KCsS (P4/nmm) was studied in PET-OMAD-S+D3(BJ) (machine-learned potential) (remark: without LO-TO splitting), where its highest phonon wavenumber at q = 0 (without LO–TO splitting) equals 198 1/cm.
Within r2SCAN+rVV10, IrSF (R3m) (remark: without LO-TO splitting) is found to have a highest phonon wavenumber at q = 0 (without LO–TO splitting) of 474 1/cm.
Within rVV10, Al3GaN3P (P3m1) (remark: without LO-TO splitting) is found to have a highest phonon wavenumber at q = 0 (without LO–TO splitting) of 767 1/cm.
Within r2SCAN+rVV10, ZrBa2Se4 (I4/mmm) (remark: has imaginary modes; without LO-TO splitting) is found to have a highest phonon wavenumber at q = 0 (without LO–TO splitting) of 248 1/cm.
beta-Hf2O9P2 was studied in r2SCAN (remark: without LO-TO splitting), where its highest phonon wavenumber at q = 0 (without LO–TO splitting) equals 1301 1/cm.
Ga3AlP2Sb2 (Cmm2) (+4.5% uniaxial strain along [001], other dimensions held) was studied in rVV10+SOC (remark: without LO-TO splitting), where its highest phonon wavenumber at q = 0 (without LO–TO splitting) equals 342 1/cm.
Ga2Au2ScY (P-3m1) was studied in PET-OMAD-S (machine-learned potential) (remark: without LO-TO splitting), where its highest phonon wavenumber at q = 0 (without LO–TO splitting) equals 222 1/cm.
Cu2PdY3 (P4/mmm) was studied in HSE06 (remark: without LO-TO splitting), where its highest phonon wavenumber at q = 0 (without LO–TO splitting) equals 164 1/cm.
Ge7Si3 (R3m) (+2.4% biaxial strain in the (11-20) plane, other dimensions held) was studied in Tersoff (force field) (remark: without LO-TO splitting), where its highest phonon wavenumber at q = 0 (without LO–TO splitting) equals 464 1/cm.
InLi7 (P-1) was studied in HSE06 (remark: without LO-TO splitting), where its highest phonon wavenumber at q = 0 (without LO–TO splitting) equals 348 1/cm.
Within HSE06, SrSb3 (C2/m) (remark: without LO-TO splitting) is found to have a highest phonon wavenumber at q = 0 (without LO–TO splitting) of 178 1/cm.
Cd3MgSe4 (P3m1) was studied in PBEsol (remark: without LO-TO splitting), where its highest phonon wavenumber at q = 0 (without LO–TO splitting) equals 286 1/cm.